According to r2SCAN, LaBC₅ [Pm] has a unit cell volume (7 atoms) of 77.21 Å³.